Calculated properties

DFT-PBE predicts that zinc-blende BP [F-43m] has a mean linear expansion coefficient α at 300 K of 3.100 ppm/K, a Grüneisen coefficient at a temperature of 300 K of 0.720, a Cp at 300 K of 29.68 J/(mol K) and a S_298.15 of 20.02 J/(mol K). Experimentally, it has a linear thermal expansion coefficient of 3.65 10⁻⁶/K (zincblende), a heat capacity of 30.25 J/(mol K) (zincblende, 298.15 K) and a standard entropy of 27 J/(mol K). DFT-PBEsol gives Zr2ScB6 [R-3m] a mean linear expansion coefficient α at 300 K of 4.874 ppm/K, a Grüneisen coefficient at a temperature of 300 K of 1.287, a Cp at 300 K of 144.90 J/(mol K) and a S_298.15 of 102.42 J/(mol K). DFT-PBEsol predicts that chalcopyrite CdSnAs2 [I-42d] (remark: doubtful: differences from other cells or methods may come from unequal k-meshes, smearings or other settings) has a mean linear expansion coefficient α at 300 K of 4.552 ppm/K, a Grüneisen coefficient at a temperature of 300 K of 0.529, a Cp at 300 K of 95.52 J/(mol K) and a S_298.15 of 161.00 J/(mol K). Experiment gives it a linear thermal expansion coefficient of 4.7 10⁻⁶/K (300 K), a heat capacity of 97.6 J/(mol K) and a standard entropy of 173.3 J/(mol K). DFT-PBEsol predicts that calcite-type CdCO3 has a mean linear expansion coefficient α at 300 K of 8.313 ppm/K, a Grüneisen coefficient at a temperature of 300 K of 1.018, a Cp at 300 K of 81.80 J/(mol K) and a S_298.15 of 98.80 J/(mol K). Experiment gives it a linear thermal expansion coefficient of 22.7 10⁻⁶/K (otavite, along c, 293 to 593 K), a heat capacity of 82.39 J/(mol K) (G0_2 (calcite type), 298.15 K) and a standard entropy of 25.2 cal/(mol K) (298 K). PET-OMAD-S (machine-learned potential) gives nitratine (NaNO3) [R-3c, rhombohedral] a mean linear expansion coefficient α at 300 K of 50.54 ppm/K, a Grüneisen coefficient at a temperature of 300 K of 1.851, a Cp at 300 K of 89.90 J/(mol K) and a S_298.15 of 110.20 J/(mol K). When it is measured, the heat capacity is 97.75 J/(mol K) (293 K) and the standard entropy is 27.85 cal/(mol K) (soda niter, 298.15 K). PET-OMAD-S (machine-learned potential) predicts that ordered CaTe0.5S0.5 [P4/mmm, tetragonal] has a mean linear expansion coefficient α at 300 K of 22.97 ppm/K, a Grüneisen coefficient at a temperature of 300 K of 2.217, a Cp at 300 K of 49.72 J/(mol K) and a S_298.15 of 73.50 J/(mol K). PET-OMAD-S (machine-learned potential) gives Ca2ZnN2 [I4/mmm, tetragonal] a mean linear expansion coefficient α at 300 K of 10.15 ppm/K, a Grüneisen coefficient at a temperature of 300 K of 1.116, a Cp at 300 K of 106.05 J/(mol K) and a S_298.15 of 120.40 J/(mol K). DFT-PBEsol gives CsCl-type RuAl (at 3 GPa) a mean linear expansion coefficient α at 300 K of 7.364 ppm/K, a Grüneisen coefficient at a temperature of 300 K of 1.796, a Cp at 300 K of 45.52 J/(mol K) and a S_298.15 of 49.80 J/(mol K). DFT-PBEsol predicts that ordered Sr0.5Ca0.5Fe2As2 [Cmmm, orthorhombic] has a mean linear expansion coefficient α at 300 K of 15.30 ppm/K, a Grüneisen coefficient at a temperature of 300 K of 1.563, a Cp at 300 K of 118.55 J/(mol K) and a S_298.15 of 146.15 J/(mol K). DFT-PBEsol predicts that ZrAl [P4/mmm, tetragonal] has a mean linear expansion coefficient α at 300 K of 9.226 ppm/K, a Grüneisen coefficient at a temperature of 300 K of 1.478, a Cp at 300 K of 47.46 J/(mol K) and a S_298.15 of 58.64 J/(mol K). PET-OMAD-S (machine-learned potential) predicts that antifluorite Na2S [Fm-3m] has a mean linear expansion coefficient α at 300 K of 32.09 ppm/K, a Grüneisen coefficient at a temperature of 300 K of 1.606, a Cp at 300 K of 73.98 J/(mol K) and a S_298.15 of 97.56 J/(mol K). As measured, it has a heat capacity of 82.8 J/(mol K) (298 K) and a standard entropy of 23.4 cal/(mol K) (298 K). DFT-PBEsol predicts that CsCl-type LuCd has a mean linear expansion coefficient α at 300 K of 12.48 ppm/K, a Grüneisen coefficient at a temperature of 300 K of 1.478, a Cp at 300 K of 51.00 J/(mol K) and a S_298.15 of 97.46 J/(mol K).